DFT results

Task: estimate the r²SCAN result for CsSc₃Ru₂Sn (I4/mmm).
Answer: conventional cell volume (56 atoms) 1669 Å³